Calculated properties

* Pd8MgTe2 (space group P-1): r2SCAN theoretical energy gap 0.00 eV
* BaBe2N2 (space group I4/mcm), (101) surface, 9.3 Å film: PBEsol+D3(BJ) theoretical energy gap 1.36 eV
* Ag4BaS3 (space group Cmcm): HSE06 theoretical energy gap 1.10 eV
* WO(P2O7) (space group C2/m): HSE06 theoretical energy gap 3.62 eV
* Pb3SeTe2 (space group P-3m1): HISS theoretical energy gap 1.11 eV
* AmCs2S3 (space group C2/m): HSE06 theoretical energy gap 0.56 eV
* C10H7NS (space group P-1): HSE06 theoretical energy gap 4.04 eV
* GeSb4Te4 (space group P-3m1): HSE06 theoretical energy gap 0.00 eV
* In2Se2S (space group I4_1md): DD-r²SCANH with spin-orbit coupling theoretical energy gap 2.92 eV
* NbSiSe (space group P4/nmm): HSE06 theoretical energy gap 0.00 eV
* CsFeBP2O9H (space group P2_1/c): HSE06 theoretical energy gap 4.17 eV
* FeO (space group Fm-3m): PBE theoretical energy gap 0.00 eV